Computed values

Task: estimate the r2SCAN result for ordered CdS0.6Te0.4 (I-4m2) (uniaxially strained by -2.25% along [001]).
Answer: wavenumber of the lowest-lying optical phonon at the Brillouin zone centre (negative if imaginary) 28.54 1/cm

Task: estimate the r2SCAN+U result for Ra2MgNpO6 (Fm-3m).
Answer: magnitude of the Np spin magnetic moment with spin-orbit coupling 0.98 μB

Q: What does r2SCAN give for Ag3F8Ge (C222)?
A: The calculated energy gap is 0.00 eV.

Task: estimate the PET-MAD-S 1.6+D3(BJ) (machine-learned potential) result for AsLuS2 (Cm).
Answer: wavenumber of the lowest-lying optical phonon at the Brillouin zone centre (negative if imaginary) 57.82 1/cm

Q: What does r2SCAN+rVV10 give for NbPt2Se3 (P21/m)?
A: The average Bader charge of Pt is -0.30 e, the average Bader charge of Nb is 1.63 e and the average Bader charge of Se is -0.34 e.

Task: estimate the r2SCAN result for Co4Si (I4/m) (-1.5% uniaxial deformation along [001], cell otherwise fixed).
Answer: ⟨d_NN⟩ 2.437 Å, min. Co–1NN distance 2.437 Å and longest Co bond length in the first coordination shell 2.491 Å

Task: estimate the PET-OMat-S (machine-learned potential) result for PbSe5Sn4 (I4/m).
Answer: cell volume per atom 28.3 A^3/atom

Task: estimate the r2SCAN result for Sc5Hf5Ge6 (Amm2) (remark: 43% if the elements aren't told apart).
Answer: Wulff area fraction of the main facet family 31 %

Q: What does PBE0 give for RbFeO6Cl (P312)?
A: The maximum spin magnetic moment on a single atom is 1.823 μB.

Q: What does r2SCAN give for Nb6Zn7 (R-3m)?
A: The cell volume per atom is 15.4 A^3/atom.

Q: What does HSE06 give for an In_{Zn}-V_{O} pair in wurtzite OZn (P6_3mc)?
A: The net spin magnetic moment m_s at defect charge +3 is 0 μB and the net spin magnetic moment m_s at defect charge +1 is 0 μB.

Q: What does HSE06@PBE give for BeTe2Zn (P-4m2) (+1.5% (001) biaxial strain)?
A: The calculated energy gap is 2.54 eV.

Q: What does HSE06 give for the (010) surface of Ni(VO)2(PO4)2 (P21/c) (ending in half a plane of O over V, from the bulk band edges)?
A: The E_vac − E_CBM is 3.91 eV.

Q: What does r2SCAN+rVV10 give for C10H30N4NiO6 (P-1)?
A: The hole effective mass along [100] is 9.6 mₑ.

Q: What does r2SCAN give for MoRh6V3 (P2_1/m)?
A: The mean atoms-in-molecules (AIM) basin volume for V is 9.6 Å³, the mean atoms-in-molecules (AIM) basin volume for Mo is 13.4 Å³ and the mean atoms-in-molecules (AIM) basin volume for Rh is 15.8 Å³.

Q: What does r2SCAN give for Ca2PPt2 (C2/c)?
A: The cell volume per atom is 20.0 A^3/atom.

Task: estimate the r2SCAN result for CrCu5Pt6 (Immm).
Answer: logarithmic derivative of the magnetic moment with respect to volume 1.04 and bulk modulus of elasticity 211 GPa

Task: estimate the r2SCAN+rVV10 with HSE06 band edges result for CsO(010) deposited on Bi2O2S(110).
Answer: VBO (film relative to the substrate) 0.809 eV and CBO (film relative to the substrate) 2.70 eV

Q: What does r2SCAN give for LaRuAs2 (R-3m)?
A: The directionally averaged resistivity–mean free path product is 14.81 10⁻¹⁶ Ω m², the ρ_0λ within the basal plane is 13.88 10⁻¹⁶ Ω m², the ρλ product along [001] is 17.10 10⁻¹⁶ Ω m², the Hill-averaged Poisson ratio is 0.346, the polycrystalline longitudinal sound velocity is 4.527 km/s and the polycrystalline transverse sound velocity is 2.194 km/s.

Q: What does MACE-MPA-0 (machine-learned potential) give for rock salt NY (Fm-3m) (uniaxially strained by +1.5% along [001])?
A: The total energy per atom referenced to zero strain is 2.675 meV/atom and the applied uniaxial stress (σ > 0 for tension) is 3.774 GPa.

Q: What does HSE06 give for Ac2CoO6Pb (P2_1/c)?
A: The calculated lowest direct bandgap is 2.16 eV and the calculated E_gap with SO coupling is 2.17 eV.

Q: What does r2SCAN give for Ba6InMg2 (Fmmm)?
A: The magnetic moment per atom is 0.02 μB per atom.

Q: What does r2SCAN+rVV10 give for Br5K2NORu (Pnma)?
A: The m*_DOS (electrons) is 2.7 mₑ, the 300 K effective density of conduction-band states N_C is 1.1e+20 per cm³, the gap to the next-higher conduction band is 0.00 eV, the hole effective mass is 7.4 mₑ, the hole DOS mass m_dh is 9.5 mₑ and the effective DOS N_v (T = 300 K) is 7.4e+20 per cm³.

Task: estimate the r2SCAN result for RbInI2 (C2/c).
Answer: mean interatomic distance between rubidium and its 6 nearest neighbouring atoms 3.656 Å

Q: What does optB88-vdW give for Ga2Nb3Ru3 (R3m) (lattice parameters set to V3Ru3Ga2 values)?
A: The mean density of states in a window of roughly ±0.2 eV centred on E_F is 0.706 states/eV per atom.

Q: What does r2SCAN+rVV10 give for Ca6Se5 (C2/m)?
A: The elastic tensor component C46 is 6.4 GPa.

Q: What does r2SCAN give for Li2LaAlO4 (I-42m)?
A: The energy above the convex hull is 23 meV/atom, the E_coh is 5.75 eV per atom and the ρ_calc is 4.50 g cm⁻³.

Q: What does r2SCAN give for Pt7V (I4/mmm)?
A: The imaginary part of the dielectric constant due to interband transitions at 3 eV is 16 and the imaginary part of the dielectric constant due to interband transitions at 5 eV is 5.5.

Q: What does r2SCAN give for CdAlAsS (Pmn21)?
A: The heat of formation is -0.75 eV per atom.

Q: What does r2SCAN give for the (1-10) Al4Fe2Ga2Ru9Ta surface (P-1)?
A: The specific surface energy is 2.62 J m-2.

Task: estimate the r2SCAN result for Ag2La2Rh (C2/m).
Answer: L* value 75, redness (a*) 2, b* -1 and colour coordinate C* (CIELAB) 3

Task: estimate the r2SCAN result for B1 CaS.
Answer: specific heat capacity at 300 K 0.649 kJ/(kg K)